DFT results

VV⁰ in 3C-SiC at (+2, +2, −1)% strain
functional: VASP (PBE, k-mesh)
zero-phonon line: 0.7953 eV
Huang-Rhys factor S: 0.912
Stark dipole along z: -0.789 D

triclinic GeH₃AsO₆ (P1)
functional: r2SCAN+rVV10
calculated band gap: 4.2 eV

orthorhombic ordered Hf₀.₂₅Zr₀.₂₅Ti₀.₅N (Cmmm)
functional: PET-OMat-S (machine-learned potential)
energy of formation: -1.8 eV/atom

MgSnP2 (P3m1)
functional: revPBE
bulk modulus: 48 GPa